DFT results

- Cu2(AsO4)Cl (P2_1/m, no. 11), at 300 K: DFT (r2SCAN) cubic-to-harmonic force ratio in percent at classical thermal displacements 18, percent of heat-carrying phonon scattering due to four-phonon processes 15, tunnelling contribution as a percentage of thermal conductivity 12
- Sr5Al2As6 (Pbam, no. 55), at 300 K: r2SCAN+rVV10 cubic-to-harmonic force ratio in percent at classical thermal displacements 19, percent of heat-carrying phonon scattering due to four-phonon processes 5, tunnelling contribution as a percentage of thermal conductivity 9
- CsErZnSe3 (Cmcm, no. 63), at 300 K: r2SCAN+rVV10 cubic-to-harmonic force ratio in percent at classical thermal displacements 20, percent of heat-carrying phonon scattering due to four-phonon processes 13, tunnelling contribution as a percentage of thermal conductivity 5
- SbO(AsO4) (C2/c), at 600 K: DFT (r2SCAN) cubic-to-harmonic force ratio in percent at classical thermal displacements 21, percent of heat-carrying phonon scattering due to four-phonon processes 26, tunnelling contribution as a percentage of thermal conductivity 11
- CoAsO4 (I41md), at 300 K: r2SCAN+U cubic-to-harmonic force ratio in percent at classical thermal displacements 10, percent of heat-carrying phonon scattering due to four-phonon processes 6, tunnelling contribution as a percentage of thermal conductivity 1
- BaMn2O4 (P21/m), at 600 K: r2SCAN+U cubic-to-harmonic force ratio in percent at classical thermal displacements 22, percent of heat-carrying phonon scattering due to four-phonon processes 17, tunnelling contribution as a percentage of thermal conductivity 19
- orthorhombic lanthanum indium oxide, at 600 K: DFT (r2SCAN) cubic-to-harmonic force ratio in percent at classical thermal displacements 24, percent of heat-carrying phonon scattering due to four-phonon processes 20, tunnelling contribution as a percentage of thermal conductivity 29
- TiRhSn (Cm, no. 8), at 300 K: DFT (r2SCAN) cubic-to-harmonic force ratio in percent at classical thermal displacements 15, percent of heat-carrying phonon scattering due to four-phonon processes 4, tunnelling contribution as a percentage of thermal conductivity 1
- Co2FeGa (Fm-3m, no. 225), at 600 K: DFT (r2SCAN) cubic-to-harmonic force ratio in percent at classical thermal displacements 20, percent of heat-carrying phonon scattering due to four-phonon processes 21, tunnelling contribution as a percentage of thermal conductivity 3
- PdInF6 (P-1, no. 2), at 300 K: DFT (r2SCAN) cubic-to-harmonic force ratio in percent at classical thermal displacements 21, percent of heat-carrying phonon scattering due to four-phonon processes 12, tunnelling contribution as a percentage of thermal conductivity 6
- K2CaThSe4 (P2/m), at 600 K: r2SCAN+rVV10 cubic-to-harmonic force ratio in percent at classical thermal displacements 29, percent of heat-carrying phonon scattering due to four-phonon processes 15, tunnelling contribution as a percentage of thermal conductivity 12
- Ga2AlCrS6 (C2/c, no. 15), at 600 K: DFT (r2SCAN) cubic-to-harmonic force ratio in percent at classical thermal displacements 23, percent of heat-carrying phonon scattering due to four-phonon processes 14, tunnelling contribution as a percentage of thermal conductivity 13